Calculated properties

* a-Ni-Pd-P (40 at.% Pd and 20 at.% P, balance Ni): r²SCAN (remark: a learned potential made the glass) Kubo-Greenwood dc resistivity at T = 300 K 125 μΩ cm
* melt-quenched amorphous Ta0.77N0.23: r²SCAN (remark: a learned potential made the glass; some cells are partly ordered) Kubo-Greenwood dc resistivity at T = 300 K 190 μΩ cm
* a-Zr0.79Si0.21: r²SCAN (remark: a learned potential made the glass) Kubo-Greenwood dc resistivity at T = 300 K 179 μΩ cm
* amorphous W75Zr25: r²SCAN (remark: a learned potential made the glass; some cells are partly ordered) Kubo-Greenwood dc resistivity at T = 300 K 144 μΩ cm